At the r2SCAN level, AlCr5Se8 (F-43m) (temperature: 600 K) shows a κ_lat of 4.7 W/mK, a κL (isotopically pure) of 4.8 W/mK, a lattice thermal conductivity κL for 100 nm grains of 2.7 W/mK, a phonon thermal diffusivity Dph of 2.5 mm²/s, an isochoric heat capacity per unit volume of 1.91 MJ/(m³ K) and an anharmonic phonon linewidth as a percentage of phonon frequency (weighted by heat capacity) of 1.6.
According to r2SCAN, SrAu2Se2 (I4_1/amd) has a mass density of 7.87 g/cm3 and an E_coh of 3.69 eV atom⁻¹.